Sc2Pt3Si5 (space group Cmc21), (010) surface by r²SCAN → r²SCAN adsorption energy E_ads of molecularly adsorbed CH4 -0.06 eV